| Formula | Symmetry | Method | Refractive index at 589 nm in a direction 24° from the a axis | Refractive index at 589 nm at 17° to the c axis | b-axis refractive index at 589 nm |
|---|---|---|---|---|---|
| ordered In0.5Al0.5F2 | C2/m, No. 12 | r2SCAN+rVV10 shifted to the HSE06 gap | 1.68 | 1.80 | 2.40 |